DFT results

Q: What does MACE-MPA-0 (machine-learned potential) give for In3AlP2As2 (Cm, #8)?
A: The volume is 26.3 Å^3/atom.